Calculated properties

Au2KS4Sb in I222, orthorhombic by r2SCAN + SOC → spin splitting of the valence band 35 meV, valence-band spin-splitting strength αv 0.27 eV Å, spin splitting ΔCB 12 meV, k-linear conduction-band spin-splitting coefficient 0.19 eV Å
huntite-type B4Ga3O12Y in R32, rhombohedral by r2SCAN + SOC → spin splitting of the valence band 0.00 meV, spin splitting ΔCB 0.00 meV
Fr4PdSi2O7 in P-1 by r2SCAN + SOC → spin splitting of the valence band 0.00 meV, valence-band spin-splitting strength αv 0.00 eV Å, spin splitting ΔCB 0.00 meV, k-linear conduction-band spin-splitting coefficient 0.00 eV Å
BrCl4Li in P-1, triclinic by r2SCAN + SOC → spin splitting of the valence band 0.00 meV, valence-band spin-splitting strength αv 0.00 eV Å, spin splitting ΔCB 0.00 meV, k-linear conduction-band spin-splitting coefficient 0.00 eV Å
GePSe in Pnna, orthorhombic by r2SCAN + SOC → spin splitting of the valence band 0.00 meV, valence-band spin-splitting strength αv 0.00 eV Å, spin splitting ΔCB 0.00 meV, k-linear conduction-band spin-splitting coefficient 0.00 eV Å
InMgScTe3 in Cmcm, orthorhombic by r2SCAN + SOC → spin splitting of the valence band 0.00 meV, valence-band spin-splitting strength αv 0.00 eV Å, spin splitting ΔCB 0.00 meV, k-linear conduction-band spin-splitting coefficient 0.00 eV Å
Mg2S4Te in Fdd2, orthorhombic by r2SCAN + SOC → spin splitting of the valence band 0.00 meV, spin splitting ΔCB 300 meV
Bi2Rb4Zn in R-3m, rhombohedral by r2SCAN + SOC → spin splitting of the valence band 0.00 meV, valence-band spin-splitting strength αv 0.00 eV Å, spin splitting ΔCB 0.00 meV, k-linear conduction-band spin-splitting coefficient 0.00 eV Å
NaCl-type ILi by r2SCAN + SOC → spin splitting of the valence band 0.00 meV, valence-band spin-splitting strength αv 0.00 eV Å, spin splitting ΔCB 0.00 meV, k-linear conduction-band spin-splitting coefficient 0.00 eV Å
Ag3Sb3O6(PO4)2 in P21/c by r2SCAN + SOC → spin splitting of the valence band 0.00 meV, valence-band spin-splitting strength αv 0.00 eV Å, spin splitting ΔCB 0.00 meV, k-linear conduction-band spin-splitting coefficient 0.00 eV Å
O8SnTe3 in Ia-3, cubic by r2SCAN + SOC → spin splitting of the valence band 0.00 meV, valence-band spin-splitting strength αv 0.00 eV Å, spin splitting ΔCB 0.00 meV, k-linear conduction-band spin-splitting coefficient 0.00 eV Å
Ca2KNpO6 in R3, rhombohedral by r2SCAN + SOC → spin splitting of the valence band 46 meV, valence-band spin-splitting strength αv 0.23 eV Å, spin splitting ΔCB 27 meV
HfHSeBr in R3m by r2SCAN + SOC → spin splitting of the valence band 220 meV, spin splitting ΔCB 110 meV
O9Pb3Ti2Zr in Cm, monoclinic by r2SCAN + SOC → spin splitting of the valence band 13 meV, valence-band spin-splitting strength αv 0.39 eV Å, spin splitting ΔCB 0.00 meV, k-linear conduction-band spin-splitting coefficient 0.06 eV Å
C16H21BrO in P21, monoclinic by r2SCAN + SOC → spin splitting of the valence band 0.00 meV, spin splitting ΔCB 0.00 meV
AsF4KO in P21/c, monoclinic by r2SCAN + SOC → spin splitting of the valence band 0.00 meV, valence-band spin-splitting strength αv 0.00 eV Å, spin splitting ΔCB 0.00 meV, k-linear conduction-band spin-splitting coefficient 0.00 eV Å
Cl3Cs2FPb in Immm, orthorhombic by r2SCAN + SOC → spin splitting of the valence band 0.00 meV, valence-band spin-splitting strength αv 0.00 eV Å, spin splitting ΔCB 0.00 meV, k-linear conduction-band spin-splitting coefficient 0.00 eV Å
BiCuOSe2Sr in P21/m, monoclinic by r2SCAN + SOC → spin splitting of the valence band 0.00 meV, valence-band spin-splitting strength αv 0.00 eV Å, spin splitting ΔCB 0.00 meV, k-linear conduction-band spin-splitting coefficient 0.00 eV Å
C8H18N2O9 in P2/c by r2SCAN + SOC → spin splitting of the valence band 0.00 meV, valence-band spin-splitting strength αv 0.00 eV Å, spin splitting ΔCB 0.00 meV, k-linear conduction-band spin-splitting coefficient 0.00 eV Å
Ba2H7InO7 in C2/c, monoclinic by r2SCAN + SOC → spin splitting of the valence band 0.00 meV, valence-band spin-splitting strength αv 0.00 eV Å, spin splitting ΔCB 0.00 meV, k-linear conduction-band spin-splitting coefficient 0.00 eV Å
Ag3Ga8InSe14 in Cm, monoclinic by r2SCAN + SOC → spin splitting of the valence band 13 meV, valence-band spin-splitting strength αv 0.18 eV Å, spin splitting ΔCB 0.00 meV, k-linear conduction-band spin-splitting coefficient 0.09 eV Å
RbY(TeO3)2 in Pnma by r2SCAN + SOC → spin splitting of the valence band 0.00 meV, valence-band spin-splitting strength αv 0.00 eV Å, spin splitting ΔCB 0.00 meV, k-linear conduction-band spin-splitting coefficient 0.00 eV Å
Cs2Na12S7 in P-3, trigonal by r2SCAN + SOC → spin splitting of the valence band 0.00 meV, valence-band spin-splitting strength αv 0.00 eV Å, spin splitting ΔCB 0.00 meV, k-linear conduction-band spin-splitting coefficient 0.00 eV Å
Br3K7O2 in I4/mmm, tetragonal by r2SCAN + SOC → spin splitting of the valence band 0.00 meV, valence-band spin-splitting strength αv 0.00 eV Å, spin splitting ΔCB 0.00 meV, k-linear conduction-band spin-splitting coefficient 0.00 eV Å
GeO6RhSb in P-31c, trigonal by r2SCAN + SOC → spin splitting of the valence band 0.00 meV, valence-band spin-splitting strength αv 0.00 eV Å, spin splitting ΔCB 0.00 meV, k-linear conduction-band spin-splitting coefficient 0.00 eV Å
C12H9Br3N2Zn in P-1 by r2SCAN + SOC → spin splitting of the valence band 0.00 meV, valence-band spin-splitting strength αv 0.00 eV Å, spin splitting ΔCB 0.00 meV, k-linear conduction-band spin-splitting coefficient 0.00 eV Å
HfMg6O8 in Fm-3m, cubic by r2SCAN + SOC → spin splitting of the valence band 0.00 meV, valence-band spin-splitting strength αv 0.00 eV Å, spin splitting ΔCB 0.00 meV, k-linear conduction-band spin-splitting coefficient 0.00 eV Å
BaGa2Cl8 in P2/c by r2SCAN + SOC → spin splitting of the valence band 0.00 meV, valence-band spin-splitting strength αv 0.00 eV Å, spin splitting ΔCB 0.00 meV, k-linear conduction-band spin-splitting coefficient 0.00 eV Å
AgVO3 in R-3 by r2SCAN + SOC → spin splitting of the valence band 0.00 meV, valence-band spin-splitting strength αv 0.00 eV Å, spin splitting ΔCB 0.00 meV, k-linear conduction-band spin-splitting coefficient 0.00 eV Å
C26H12N4S2 in P-1, triclinic by r2SCAN + SOC → spin splitting of the valence band 0.00 meV, valence-band spin-splitting strength αv 0.00 eV Å, spin splitting ΔCB 0.00 meV, k-linear conduction-band spin-splitting coefficient 0.00 eV Å
C4H10Al3FNO13P3 in P-1, triclinic by r2SCAN + SOC → spin splitting of the valence band 0.00 meV, valence-band spin-splitting strength αv 0.00 eV Å, spin splitting ΔCB 0.00 meV, k-linear conduction-band spin-splitting coefficient 0.00 eV Å
KCd3Cl7·4H2O in P21/m, monoclinic by r2SCAN + SOC → spin splitting of the valence band 0.00 meV, valence-band spin-splitting strength αv 0.00 eV Å, spin splitting ΔCB 0.00 meV, k-linear conduction-band spin-splitting coefficient 0.00 eV Å